Computed values

r²SCAN gives La2PdAg (P21/m) a partial DOS of La 5d states at EF per eV and La atom of 1.23, a partial DOS of La 4f states at EF per eV and La atom of 0.12, a partial DOS of Pd 4d states at EF per eV and Pd atom of 0.12 and a partial DOS of Ag 4d states at EF per eV and Ag atom of 0.042.
r²SCAN predicts that Mg2TaIr3 (Cmmm) has a partial DOS of Ta 5d states at EF per eV and Ta atom of 0.13 and a partial DOS of Ir 5d states at EF per eV and Ir atom of 0.24.